Calculated properties

With DFT-r2SCAN, we obtain for the (10-11) surface of Cs2Pt(IO3)6 [R-3] an Ead of H2O on a metal(loid) cation of -0.64 eV, an Ead of CO on a metal(loid) cation of -0.17 eV and an E_ads(CO) − E_ads(H2O) on a metal or metalloid ion of 0.48 eV.

Calculations on the (110) surface of RbZn2VMoO8 [C2/c] with DFT-r2SCAN yield an Ead of H2O on a metal(loid) cation of -1.27 eV, an Ead of NH3 on a metal(loid) cation of -1.45 eV and an E_ads(H2O) − E_ads(NH3) on a metal or metalloid ion of 0.17 eV.